Within r²SCAN, monoclinic ordered Mg0.125Zn0.875O (No. 8) (remark: signs depend on the cell's orientation) is found to have a piezoelectric stress coefficient e11 of 1.32 C/m2, a piezoelectric stress coefficient e12 of -0.65 C/m2, a piezoelectric stress coefficient e13 of -0.64 C/m2, a piezoelectric stress coefficient e15 of 0.00 C/m2, a piezoelectric stress coefficient e24 of -0.01 C/m2 and a piezoelectric stress coefficient e26 of -0.49 C/m2. Within r²SCAN, NbV2Pd9 (P4/mmm) is found to have an on-site magnetic moment m_V of 1.84 Bohr magnetons. Within HSE06, trigonal Hg2ZnTe3 (mercury zinc telluride) (No. 164) is found to have an electronic DOS in a window of about ±0.2 eV centered on the Fermi energy of 0.446 states/eV per atom. Within HSE06, the (010) surface of CaTiN2 (Pmmn) (ending in CaTiN2 over CaTiN2, from the bulk band edges) is found to have a surface electron affinity of 2.5 eV. rhombohedral Cd3Mg2Se3Te2 (No. 160) (under 4 GPa pressure) was studied in GGA-PBEsol, where its electronic DOS in a window of about ±0.2 eV centered on the Fermi energy equals 0.154 states/eV per atom. Ag2InBi3 (Amm2) (+0.5% biaxial strain in the (001) plane) was studied in r²SCAN, where its electronic DOS in a window of about ±0.2 eV centered on the Fermi energy equals 0.396 states/eV per atom. Within r²SCAN, monoclinic intermetallic Ba2AgGa2 (No. 12) is found to have a L* (CIELAB colour) of 76, a CIELAB a* (+ red, − green) of 0.00, a CIE 1976 b* coordinate of 13 and a C* of 13. KGdHgTe3 (Cmcm) was studied in r²SCAN+rVV10, where its energy above the convex hull equals 10 meV atom⁻¹, its cohesive energy (E_coh) equals 3.38 eV per atom, its theoretical density equals 6.39 g/cm³ and its formation enthalpy with spin-orbit coupling equals -1.141 eV per atom. monoclinic vanadium dioxide (No. 12) was studied in r²SCAN+U, where its F_vib including zero-point energy at 50 K equals 76 meV atom⁻¹, its F_vib including zero-point energy at 100 K equals 76 meV atom⁻¹, its F_vib including zero-point energy at 200 K equals 70 meV atom⁻¹, its F_vib including zero-point energy at 298 K equals 57 meV atom⁻¹, its F_vib including zero-point energy at 600 K equals -15 meV atom⁻¹ and its F_vib including zero-point energy at 1000 K equals -166 meV atom⁻¹. Within r²SCAN, orthorhombic Rh2GeBi (No. 26) is found to have a Bi 6s PDOS per atom integrated over occupied states of 1.7, a band center ε_6s − E_F of occupied Bi states of -11.58 eV, a Bi 6p PDOS per atom integrated over occupied states of 3.0 and a band center ε_6p − E_F of occupied Bi states of -3.77 eV. P-type carriers in monoclinic palladium selenite (No. 12) was studied in r²SCAN with spin–orbit coupling (remark: The undoped crystal's own electrons and holes change the coefficient by 10 μV/K or more up to 10¹⁸ per cm³ at 600 K and up to 10¹⁹ at 900 K, and the second set's often at heavier doping and lower temperature too. Those values, of which some even have their sign reversed, hang on the gap, and on giving electrons and holes the same relaxation time. r2SCAN usually makes a gap too narrow. HSE06 gives these bands a gap of 2.18 eV), where its Seebeck coefficient α for a doping density of 1e+18/cm³ at 600 K equals 502 μV/K, its Seebeck coefficient α for a doping density of 1e+19/cm³ at 600 K equals 529 μV/K, its Seebeck coefficient α for a doping density of 1e+20/cm³ at 600 K equals 334 μV/K and its Seebeck coefficient α for a doping density of 1e+21/cm³ at 600 K equals 144 μV/K. orthorhombic intermetallic Zr2Ti3In3 (No. 71) was studied in r²SCAN, where its Zr 4d PDOS per atom integrated over occupied states equals 3.2, its band center ε_4d − E_F of occupied Zr states equals -1.43 eV, its Ti 3d PDOS per atom integrated over occupied states equals 2.8, its band center ε_3d − E_F of occupied Ti states equals -1.44 eV, its In 5s PDOS per atom integrated over occupied states equals 1.1 and its band center ε_5s − E_F of occupied In states equals -6.20 eV. P-type carriers in orthorhombic ordered W0.5Mo0.5Te2 (No. 35) was studied in r²SCAN with spin–orbit coupling (remark: The undoped crystal's own electrons and holes change the coefficient by 10 μV/K or more up to 10¹⁹ per cm³ at 900 K, and the second set's often at heavier doping and lower temperature too. Those values hang on the gap, and on giving electrons and holes the same relaxation time. r2SCAN usually makes a gap too narrow. HSE06 gives these bands a gap of 1.07 eV), where its Seebeck coefficient α for a doping density of 1e+18/cm³ at 300 K equals 512 μV/K, its Seebeck coefficient α for a doping density of 1e+19/cm³ at 300 K equals 316 μV/K, its Seebeck coefficient α for a doping density of 1e+20/cm³ at 300 K equals 138 μV/K and its Seebeck coefficient α for a doping density of 1e+21/cm³ at 300 K equals 44 μV/K. Within r²SCAN+U+rVV10, triclinic Ni3Fe2(SeO3)6·2H2O (No. 2) is found to have an average volume per atom of 12 Å³/atom. Within r²SCAN with HSE06 band edges, Va_Al in tetragonal tricalcium aluminate (No. 139) is found to have a ZPL (e⁻ capture at q = -2) of 2.82 eV, a lattice relaxation energy for electron capture by the -2 charge state of 1.34 eV, an average phonon energy for electron capture in charge state -2 of 67 meV, a S (Huang–Rhys, lower bound) for e⁻ capture at q = -2 of 20.0, a classical ΔE_b for nonradiative electron capture at charge -2 of 0.41 eV and a peak emission energy E_em for electron capture at charge -2 (if radiative) of 1.48 eV. Within r²SCAN, orthorhombic Hf3O3N2 (No. 63) (temperature: 600 K) is found to have a lattice thermal conductivity κ_L of an individual 100 nm crystallite along the a axis of 5.3 W m-1 K-1, a b-axis lattice thermal conductivity of a single 100 nm grain of 3.3 W m-1 K-1 and a grain-interior phonon thermal conductivity parallel to c at 100 nm grain size of 5.4 W m-1 K-1. Within r²SCAN+rVV10, rhombohedral CaIrF6 (calcium iridium fluoride) (No. 148) is found to have a G of 12 GPa and an elastic modulus of 32 GPa. Within GGA-PBEsol, tetragonal STO (No. 140) is found to have a magnetic moment of 0.0 μ_B/atom. orthorhombic Ba4BiTaO8 (barium bismuth tantalum oxide) (No. 65) was studied in SevenNet-0+D3(BJ) (machine-learned potential), where its minimum optical phonon frequency ω_min at the Γ point (imaginary modes negative) equals -100.9 cm⁻¹. Within r²SCAN, tetragonal LaMgPdGe2 (lanthanum magnesium palladium germanide) (No. 119) is found to have a total e–ph coupling constant of 0.27, a relative contribution of the three lowest phonon branches to λ of 30 %, a T_c of 0.00 K, an anisotropic superconducting transition temperature of 0.00 K, a renormalized Sommerfeld coefficient γ_0(1 + λ_ep) of 4.0 mJ/(K² mol of formula units) and a sum of the spin-up and spin-down DOS at the Fermi energy of 0.27 per eV per atom. Within PBEsol+DMFT, the (101) surface of PdAgSn4 (P4/mmm) (11.4 Å film) is found to have a highest long-lived on-site d-electron moment in the paramagnetic (PM) phase of 0.006 Bohr magnetons, a largest equal-time local magnetic moment of any d shell of 0.705 Bohr magnetons and an effective mass enhancement of 1.003. monoclinic AgPbBiSe3 (silver lead bismuth selenide) (No. 11) was studied in r²SCAN+rVV10, where its energy above the convex hull equals 43 meV atom⁻¹, its cohesive energy (E_coh) equals 3.22 eV per atom, its theoretical density equals 7.94 g/cm³ and its formation enthalpy with spin-orbit coupling equals -0.318 eV per atom. Within r²SCAN with HSE06's shift, non-crystalline hafnium silicon oxide (Hf0.61Si0.39O2) (remark: a learned potential made the glass) is found to have a calculated Tauc-plot optical bandgap of 5.913 eV and a refractive index at a wavelength of 633 nm of 1.873. Within HSE06, Cu2GaBSe4 (I-4) is found to have a calculated smallest direct gap of 2.11 eV.